[rVV10] PtPdGe (I-4m2, tetragonal): unit cell volume = 105.7 Å³, number of atoms in the cell = 6, volume per atom = 17.62 Å³
[r2SCAN] NiCu2Ir2 (R-3m, rhombohedral): unit cell volume (hexagonal axes) = 190.3 Å³, number of formula units Z = 3, volume per atom = 12.68 Å³
[PBEsol] Cu2CaSi2 (I4/mmm, tetragonal): unit cell volume = 157.9 Å³, number of formula units Z = 2
[HSE06] NaO2Cl (C2/c, monoclinic): unit cell volume (16 atoms) = 249.2 Å³, volume per atom = 15.57 Å³
[PBE] TiGeC2 (P63mc): unit cell volume = 102.3 Å³, number of formula units Z = 2
[r2SCAN] Al2Ni6Co14YB6 (R3m, rhombohedral): unit cell volume (hexagonal axes, Z = 3) = 878.7 Å³
[PBE0-1/3+SOC] CsNaGe2F6 (Pm): unit cell volume = 244.3 Å³, number of formula units Z = 1, volume per atom = 24.43 Å³
[r²SCAN+rVV10] SnVO3F (P21): unit cell volume = 822.2 Å³, number of atoms in the cell = 72
[r2SCAN] epsilon-molybdic anhydride: unit cell volume (Z = 2) = 103.9 Å³
[PBEsol] Bi3SbSe3Te3 (Cm, monoclinic): unit cell volume (Z = 2) = 606.9 Å³, volume per atom = 30.34 Å³
[r²SCAN+rVV10] IrTa8 (I4/mmm, tetragonal): unit cell volume = 311.6 Å³, number of atoms in the cell = 18, volume per atom = 17.31 Å³
[r²SCAN+rVV10] hexagonal boron nitride: unit cell volume = 35.04 Å³, number of atoms in the cell = 4, volume per atom = 8.760 Å³
[PBEsol] RhNbZr2 (P4/mmm, tetragonal): unit cell volume (Z = 1) = 73.25 Å³
[r²SCAN+rVV10] BiInMg3 (P-1, triclinic): unit cell volume = 240.5 Å³, number of formula units Z = 2, volume per atom = 24.05 Å³
[SevenNet-0 (machine-learned potential)] Pb6SSe4Te (P3m1, trigonal): unit cell volume = 365.1 Å³, number of atoms in the cell = 12
[LDA] ordered Mg0.25Cd0.75Se (Pmm2, orthorhombic): unit cell volume = 217.1 Å³, number of atoms in the cell = 8, volume per atom = 27.13 Å³
[r2SCAN] Ni2LiSi4 (R-3m, rhombohedral): unit cell volume (hexagonal axes, Z = 3) = 303.4 Å³, volume per atom = 14.45 Å³
[HSE06] NaTaF6 (R-3m): unit cell volume (hexagonal axes, 24 atoms) = 404.8 Å³
[r2SCAN] RhLaP (P63/mmc, hexagonal): unit cell volume = 123.7 Å³, number of atoms in the cell = 6
[PBEsol] AuBaTeF (P4/nmm, tetragonal): unit cell volume = 186.5 Å³, number of atoms in the cell = 8
[SevenNet-l3i5+D3(BJ) (machine-learned potential)] PtSn3S8 (P2/m, monoclinic): unit cell volume = 255.1 Å³, number of formula units Z = 1, volume per atom = 21.26 Å³
[PET-MAD-S 1.6 (machine-learned potential)] HfRbCsF6 (P3m1, trigonal): unit cell volume (9 atoms) = 164.5 Å³
[r²SCAN+rVV10] RuCd8Hg3Se12 (P1, triclinic): unit cell volume = 670.3 Å³, number of formula units Z = 1, volume per atom = 27.93 Å³
[optB88-vdW] YLa2Ag (P4/mmm, tetragonal): unit cell volume (Z = 1) = 120.8 Å³